{"formula": "6-MnP4", "xc": "r2SCAN", "first-order pressure coefficient of the electronic gap [meV/GPa]": 9.9, "theoretical slope of Eg versus the natural logarithm of volume [eV]": -1.42, "theoretical logarithmic volume derivative of the minimum direct bandgap [eV]": -1.77, "bulk modulus under hydrostatic loading [GPa]": 144}
{"formula": "V3Zn", "sg": "P4/mmm", "xc": "LDA", "DOS within ~0.2 eV of EF [states/eV per atom]": 0.964, "average vF [10⁵ m/s]": 2.617, "VRH shear modulus G [GPa]": 53.75, "Young's modulus E in the Hill approximation [GPa]": 147.0, "c11 [GPa]": 278.3, "c12 [GPa]": 153.8}
{"formula": "Cu4BiP10", "sg": "R3m", "case": "Sn on the Bi site, 1 in 4", "xc": "SOGGA", "DOS within ~0.4 eV of EF [states/eV per atom]": 0.153}
{"formula": "Hf3S4Te2", "sg": "P-3m1", "case": "neutral H interstitial, 36-atom cell", "xc": "LDA", "DOS within ~0.4 eV of EF [states/eV per atom]": 0.271}
{"formula": "SrCa2P2", "sg": "P-3m1", "case": "vacancy on the Sr sublattice", "xc": "r2SCAN+rVV10 with HSE06 band edges", "remark": "further charges may be stable", "no. of unpaired electrons for defect charge -1": 1, "no. of unpaired electrons for defect charge -2": 0.00}
{"formula": "MgSb2SiTe6", "sg": "R-3", "xc": "r2SCAN+rVV10", "crystallographic density Dx [g cm⁻³]": 5.65, "E_compound − E_competing phases [meV/atom]": 37, "crystal binding energy relative to isolated atoms [eV per atom]": 3.00, "density of states at the Fermi level [per eV per atom]": 0.34}
{"formula": "Ba2PbTe3", "sg": "P-3m1", "xc": "LDA", "bulk modulus K [GPa]": 43}
{"formula": "GeSbP", "sg": "Pm", "case": "at 600 K", "xc": "r2SCAN+rVV10", "median group speed of heat-carrying modes in the direction of best heat conduction [km/s]": 1.8, "median phonon lifetime (heat-carrying modes, κ_max direction) [ps]": 19}